First-principles data

Heusler Au2ZrIn (Fm-3m) by r2SCAN → vibrational entropy at 50 K 41.2 J/(mol K), vibrational entropy at 100 K 90.8 J/(mol K), vibrational entropy at 200 K 153.2 J/(mol K), vibrational entropy at 298 K 192.0 J/(mol K), vibrational entropy at 600 K 260.8 J/(mol K), vibrational entropy at 1000 K 311.6 J/(mol K)
ZrTiN (Pmmn) by r2SCAN → vibrational entropy at 50 K 3.3 J/(mol K), vibrational entropy at 100 K 15.3 J/(mol K), vibrational entropy at 200 K 42.0 J/(mol K), vibrational entropy at 298 K 64.2 J/(mol K), vibrational entropy at 600 K 110.4 J/(mol K), vibrational entropy at 1000 K 147.3 J/(mol K)
VOF3 (No. 14) by r2SCAN+rVV10 → vibrational entropy at 50 K 7.0 J/(mol K), vibrational entropy at 100 K 26.5 J/(mol K), vibrational entropy at 200 K 67.5 J/(mol K), vibrational entropy at 298 K 101.5 J/(mol K), vibrational entropy at 600 K 175.0 J/(mol K), vibrational entropy at 1000 K 235.0 J/(mol K)
YPSe2S2 (No. 2) by r2SCAN+rVV10 → vibrational entropy at 50 K 24.0 J/(mol K), vibrational entropy at 100 K 67.2 J/(mol K), vibrational entropy at 200 K 137.4 J/(mol K), vibrational entropy at 298 K 187.8 J/(mol K), vibrational entropy at 600 K 285.6 J/(mol K), vibrational entropy at 1000 K 360.6 J/(mol K)
ordered Cd0.5Zn0.5S (No. 33) by r2SCAN → vibrational entropy at 50 K 9.2 J/(mol K), vibrational entropy at 100 K 23.6 J/(mol K), vibrational entropy at 200 K 48.2 J/(mol K), vibrational entropy at 298 K 65.6 J/(mol K), vibrational entropy at 600 K 98.8 J/(mol K), vibrational entropy at 1000 K 124.0 J/(mol K)
ScMn3Ba4O12 (No. 166) by r2SCAN+U → vibrational entropy at 50 K 36 J/(mol K), vibrational entropy at 100 K 122 J/(mol K), vibrational entropy at 200 K 298 J/(mol K), vibrational entropy at 298 K 444 J/(mol K), vibrational entropy at 600 K 752 J/(mol K), vibrational entropy at 1000 K 998 J/(mol K)
SrYO4B (No. 62) by r2SCAN → vibrational entropy at 50 K 8.4 J/(mol K), vibrational entropy at 100 K 33.6 J/(mol K), vibrational entropy at 200 K 88.2 J/(mol K), vibrational entropy at 298 K 133.7 J/(mol K), vibrational entropy at 600 K 231.7 J/(mol K), vibrational entropy at 1000 K 314.3 J/(mol K)
CuGePS (No. 160) by r2SCAN → vibrational entropy at 50 K 10.0 J/(mol K), vibrational entropy at 100 K 33.6 J/(mol K), vibrational entropy at 200 K 77.6 J/(mol K), vibrational entropy at 298 K 110.8 J/(mol K), vibrational entropy at 600 K 176.4 J/(mol K), vibrational entropy at 1000 K 226.4 J/(mol K)
thiospinel CoRh2S4 (Fd-3m) by r2SCAN → vibrational entropy at 50 K 8.4 J/(mol K), vibrational entropy at 100 K 38.5 J/(mol K), vibrational entropy at 200 K 109.9 J/(mol K), vibrational entropy at 298 K 167.3 J/(mol K), vibrational entropy at 600 K 280.7 J/(mol K), vibrational entropy at 1000 K 368.2 J/(mol K)
SrTiGeO5 (P21/c) by r2SCAN → vibrational entropy at 50 K 9.6 J/(mol K), vibrational entropy at 100 K 36.8 J/(mol K), vibrational entropy at 200 K 99.2 J/(mol K), vibrational entropy at 298 K 152.8 J/(mol K), vibrational entropy at 600 K 271.2 J/(mol K), vibrational entropy at 1000 K 368.0 J/(mol K)
PbCaSr (No. 62) by r2SCAN → vibrational entropy at 50 K 26.4 J/(mol K), vibrational entropy at 100 K 62.4 J/(mol K), vibrational entropy at 200 K 108.9 J/(mol K), vibrational entropy at 298 K 137.7 J/(mol K), vibrational entropy at 600 K 189.3 J/(mol K), vibrational entropy at 1000 K 227.4 J/(mol K)
AlP (No. 136) by r2SCAN → vibrational entropy at 50 K 2.2 J/(mol K), vibrational entropy at 100 K 9.6 J/(mol K), vibrational entropy at 200 K 27.2 J/(mol K), vibrational entropy at 298 K 42.2 J/(mol K), vibrational entropy at 600 K 73.6 J/(mol K), vibrational entropy at 1000 K 98.2 J/(mol K) [observed: AlP (F-43m): standard entropy 11.3 cal/(mol K) (298 K)]
SrIn2O4 (Pnma) by r2SCAN → vibrational entropy at 50 K 9.1 J/(mol K), vibrational entropy at 100 K 38.5 J/(mol K), vibrational entropy at 200 K 102.2 J/(mol K), vibrational entropy at 298 K 155.4 J/(mol K), vibrational entropy at 600 K 264.6 J/(mol K), vibrational entropy at 1000 K 351.4 J/(mol K)
NdTlTe2 (No. 166) by r2SCAN+rVV10 → vibrational entropy at 50 K 47.6 J/(mol K), vibrational entropy at 100 K 101.6 J/(mol K), vibrational entropy at 200 K 166.0 J/(mol K), vibrational entropy at 298 K 204.8 J/(mol K), vibrational entropy at 600 K 274.0 J/(mol K), vibrational entropy at 1000 K 325.2 J/(mol K)
AuNa2Sb (No. 63) by r2SCAN+rVV10 → vibrational entropy at 50 K 34.0 J/(mol K), vibrational entropy at 100 K 79.2 J/(mol K), vibrational entropy at 200 K 139.6 J/(mol K), vibrational entropy at 298 K 178.0 J/(mol K), vibrational entropy at 600 K 246.4 J/(mol K), vibrational entropy at 1000 K 297.2 J/(mol K)
AgCd2GaSe2S2 (Cm) by r2SCAN+rVV10 → vibrational entropy at 50 K 64.8 J/(mol K), vibrational entropy at 100 K 137.6 J/(mol K), vibrational entropy at 200 K 246.4 J/(mol K), vibrational entropy at 298 K 319.2 J/(mol K), vibrational entropy at 600 K 454.4 J/(mol K), vibrational entropy at 1000 K 555.2 J/(mol K)
Eu7Cl2F12 (No. 174) by r2SCAN → vibrational entropy at 50 K 67 J/(mol K), vibrational entropy at 100 K 214 J/(mol K), vibrational entropy at 200 K 475 J/(mol K), vibrational entropy at 298 K 657 J/(mol K), vibrational entropy at 600 K 1008 J/(mol K), vibrational entropy at 1000 K 1273 J/(mol K)
B20 CoGe (P213) by r2SCAN → vibrational entropy at 50 K 3.2 J/(mol K), vibrational entropy at 100 K 15.8 J/(mol K), vibrational entropy at 200 K 40.4 J/(mol K), vibrational entropy at 298 K 58.0 J/(mol K), vibrational entropy at 600 K 91.6 J/(mol K), vibrational entropy at 1000 K 116.6 J/(mol K)
NaGeO5As (No. 15) by r2SCAN → vibrational entropy at 50 K 5.6 J/(mol K), vibrational entropy at 100 K 29.6 J/(mol K), vibrational entropy at 200 K 88.8 J/(mol K), vibrational entropy at 298 K 140.0 J/(mol K), vibrational entropy at 600 K 256.0 J/(mol K), vibrational entropy at 1000 K 351.2 J/(mol K)
HfP2 (Pnma) by r2SCAN → vibrational entropy at 50 K 4.8 J/(mol K), vibrational entropy at 100 K 19.8 J/(mol K), vibrational entropy at 200 K 52.2 J/(mol K), vibrational entropy at 298 K 77.4 J/(mol K), vibrational entropy at 600 K 126.3 J/(mol K), vibrational entropy at 1000 K 163.8 J/(mol K)
Ga4GeSb2Te (No. 121) by r2SCAN+rVV10 → vibrational entropy at 50 K 44.0 J/(mol K), vibrational entropy at 100 K 116.0 J/(mol K), vibrational entropy at 200 K 226.4 J/(mol K), vibrational entropy at 298 K 300.0 J/(mol K), vibrational entropy at 600 K 435.2 J/(mol K), vibrational entropy at 1000 K 536.8 J/(mol K)
monoclinic SiAs (C2/m) by r2SCAN+rVV10 → vibrational entropy at 50 K 5.2 J/(mol K), vibrational entropy at 100 K 16.2 J/(mol K), vibrational entropy at 200 K 36.8 J/(mol K), vibrational entropy at 298 K 52.8 J/(mol K), vibrational entropy at 600 K 85.0 J/(mol K), vibrational entropy at 1000 K 109.8 J/(mol K)
CrN2 (No. 187) by r2SCAN → vibrational entropy at 50 K 0.3 J/(mol K), vibrational entropy at 100 K 1.8 J/(mol K), vibrational entropy at 200 K 11.1 J/(mol K), vibrational entropy at 298 K 24.0 J/(mol K), vibrational entropy at 600 K 60.3 J/(mol K), vibrational entropy at 1000 K 94.2 J/(mol K)
half-Heusler CoZrAs by r2SCAN → vibrational entropy at 50 K 3.9 J/(mol K), vibrational entropy at 100 K 21.0 J/(mol K), vibrational entropy at 200 K 57.0 J/(mol K), vibrational entropy at 298 K 83.4 J/(mol K), vibrational entropy at 600 K 133.5 J/(mol K), vibrational entropy at 1000 K 171.3 J/(mol K)